Calculated properties

PbGeBr6 (R-3); DFT-HSE06; calculated electronic band gap 1.82 eV
LaIrH6 (R-3m); DFT-r2SCAN; calculated electronic band gap 2.62 eV
Al2BiNaO6 (R3, No. 146); DD-r2SCANH with spin-orbit coupling; calculated electronic band gap 3.90 eV
GaInHgSe4 (I-4, No. 82); HSE06+D3; calculated electronic band gap 1.71 eV